DFT results

## CdB2PbO6 in R-3, +1.2% biaxial strain in the (10-10) plane
PBEsol results
lowest optical-branch frequency at the BZ center (negative for an imaginary mode): 110.0 cm^-1
mean high-frequency relative permittivity: 4.691
long-wavelength refractive index n∞ averaged over polarisation directions: 2.166

## WO2Cl2 in Pmc21, no. 26, missing oxygen atom, site 2a: 0 0.01 0.23
DD-RSH-CAM results
remark: further charges may be stable
(2+/1+) CTL above the VBM: 2.62 eV
(2+/1+) CTL below the CBM: 2.02 eV

## HfGeTe3 in Pnma, no. 62
r2SCAN+rVV10 results
splitting of the top two valence bands: 0.00 eV

## Mg8Sb in I4/mmm
r2SCAN results
average volume per atom: 23 Å³/atom

## NbSn2AlO6 in Amm2, no. 38
AM05 results
directionally averaged hole effective mass (harmonic mean): 0.508 m_e

## Al6AgNiRu2 in Amm2, no. 38
PBEsol results
theoretical bandgap: 0.0 eV

## NpMnBr6 in R-3, no. 148
HSE06 results
largest sphere-integrated Mn moment magnitude: 4.55 Bohr magnetons
largest sphere-integrated Np moment magnitude: 3.03 Bohr magnetons

## BaNi8P4 in I4/m
r2SCAN results
plasma frequency: 2.85 eV
RMS Fermi velocity: 2.67 ×10⁵ m/s
ρλ: 18.1 ×10⁻¹⁶ Ω m²
minimum plasma energy ħω_p: 2.80 eV
ωp,max: 2.95 eV
ρ × λ (best axis): 17.3 ×10⁻¹⁶ Ω m²

## Cs3OAt in P63/mmc, no. 194
r2SCAN+rVV10 results
average volume per atom: 40 Å³/atom

## ClF3 in Pnma
HSE06 results
theoretical bandgap: 4.9 eV

## FeReB2 in Amm2, no. 38
SCAN results
magnetization M: 0.5 Bohr magnetons per atom

## Pd3Bi in Pmma
AM05 results
density of states N(E) averaged over approximately EF ± 0.4 eV: 0.532 states/eV per atom